Calculated properties

Q: What does r2SCAN + spin-orbit coupling give for holes in C₁₀H₁₈CaO₅ (space group P1̄) (remark: The holes are so heavy that they may hop rather than move in bands, which the calculation assumes)?
A: The max. power factor/τ (T = 300 K) is 3.1 ×10¹⁰ W/(m K² s).